At the DFT-r2SCAN level, MgIrH (space group P4/mmm) shows a unit cell volume (3 atoms) of 32.79 Å³ and a volume per atom of 10.93 Å³.

According to DFT-PBEsol, L10 AuCu (space group P4/mmm) has a unit-cell volume of 28.40 Å³, a number of formula units Z of 1 and a volume per atom of 14.20 Å³.

According to DFT-r2SCAN, CuGaO3 (space group P21/m, no. 11) has a conventional cell volume (Z = 2) of 114.0 Å³ and a volume per atom of 11.40 Å³.

At the DFT-PBEsol level, Sr2PbSnO6 (space group Fm-3m, no. 225) shows a unit cell volume (40 atoms) of 568.2 Å³.

According to PBE+D3(BJ), Mo2Re2S7Se (space group P3m1) has a unit cell volume of 207.2 Å³ and a number of atoms in the cell of 12.

At the MS-B86bl level, NpFe2 (space group Fd-3m, no. 227) (remark: doubtful) shows a unit cell volume of 334.2 Å³ and a number of atoms in the cell of 24.

At the DFT-r2SCAN level, UNb3 (space group P21/m, no. 11) shows a cell volume V (32 atoms) of 590.4 Å³ and a volume per atom of 18.45 Å³.

According to r2SCAN+rVV10, wurtzite CdS (space group P63mc) has a unit cell volume (Z = 2) of 100.2 Å³.

At the PET-OMat-S (machine-learned potential) level, CdZn6Se7 (space group R3m, no. 160) shows a cell volume (hexagonal axes, 42 atoms) of 1028 Å³.

At the DFT-PBE level, MnTiAsP (space group P3m1) shows a volume of the conventional unit cell of 62.25 Å³ and a number of atoms in the cell of 4.

At the r2SCAN+rVV10 level, KTlMgBr6 (space group P-31c, no. 163) shows a unit cell volume of 592.2 Å³ and a number of atoms in the cell of 18.

According to PET-OMat-S (machine-learned potential), NaLiZnSe2 (space group P3m1, no. 156) has a unit cell volume (5 atoms) of 108.2 Å³ and a volume per atom of 21.63 Å³.

At the RPBE level, hcp elemental magnesium (space group P63/mmc, no. 194) shows a volume of the unit cell (2 atoms) of 47.19 Å³ and a volume per atom of 23.59 Å³.

At the DFT-r2SCAN level, Ir3Pt (space group P4/mmm) shows a volume of the conventional unit cell (4 atoms) of 57.92 Å³.

At the BLYP level, orthorhombic neodymium ferrite shows a cell volume of 251.4 Å³ and a number of atoms in the cell of 20.

At the MACE-MPA-0 (machine-learned potential) level, InCuO (space group R-3m) (remark: doubtful: it relaxed to a cell whose proportions differ from the given one's by over 8%) shows a unit cell volume (hexagonal axes) of 663.6 Å³, a number of atoms in the cell of 36 and a volume per atom of 18.43 Å³.

According to DFT-r2SCAN, LaFeAl4 (space group Pmma, no. 51) has a cell volume V (Z = 2) of 219.2 Å³.

At the r2SCAN+D3(BJ) level, TePCl (space group P3m1, no. 156) shows a unit-cell volume of 74.16 Å³ and a number of formula units Z of 1.

According to DFT-r2SCAN, ThAuSn (space group P3m1, no. 156) has a unit cell volume of 78.03 Å³ and a number of atoms in the cell of 3.

At the r2SCAN+rVV10 level, Sn2SiTe6 (space group P21/c, no. 14) shows a volume of the unit cell (Z = 8) of 2423 Å³ and a volume per atom of 33.65 Å³.

According to DFT-PBEsol, Zn3CdP8 (space group C222) has a conventional cell volume (24 atoms) of 453.8 Å³ and a volume per atom of 18.91 Å³.

According to rev-vdW-DF2, Ga2SbBr (space group P-6m2, no. 187) (remark: doubtful) has a unit cell volume of 240.0 Å³, a number of formula units Z of 2 and a volume per atom of 29.99 Å³.

At the PET-MAD-S 1.6 (machine-learned potential) level, WO3 (space group P4/nmm) shows a unit cell volume (8 atoms) of 111.1 Å³.

At the DFT-PBEsol level, Ga2Al4As3Sb3 (space group P3m1, no. 156) shows a cell volume of 312.3 Å³ and a number of formula units Z of 1.